r2SCAN+rVV10 run on hexagonal rubidium lutetium selenide (RbLuSe2) in P63/mmc finished: energy above hull = 0.0 meV/atom, cohesive energy = 4.68 eV/atom, density = 6.02 g/cm³
r2SCAN+rVV10 run on monoclinic sodium silver bromide (NaAgBr4) in P21/c finished: energy above hull = 42 meV/atom, cohesive energy = 2.42 eV/atom, density = 4.44 g/cm³
r2SCAN run on triclinic silver palladium fluoride (Ag4PdF7) in P1 finished: energy above hull = 33 meV/atom, cohesive energy = 3.08 eV/atom, density = 6.48 g/cm³
r2SCAN+rVV10 run on triclinic C22H10Cl4N2 in P-1 finished: energy above hull = 347 meV/atom, cohesive energy = 5.41 eV/atom, density = 1.62 g/cm³
r2SCAN+rVV10 run on C8H7FO3 in C2 finished: energy above hull = 234 meV/atom, cohesive energy = 5.06 eV/atom, density = 1.57 g/cm³
r2SCAN+rVV10 run on monoclinic rubidium lanthanum cerium sulfide (Rb3La2CeS6) in C2/m finished: energy above hull = 0.0 meV/atom, cohesive energy = 4.98 eV/atom, density = 3.98 g/cm³
r2SCAN+rVV10 run on cubic rubidium barium chloride (Rb6BaCl8) in Fm-3m finished: energy above hull = 43 meV/atom, cohesive energy = 3.57 eV/atom, density = 2.73 g/cm³
r2SCAN+rVV10 run on triclinic C17H14Cl2N2O2 in P-1 finished: energy above hull = 284 meV/atom, cohesive energy = 5.05 eV/atom, density = 1.60 g/cm³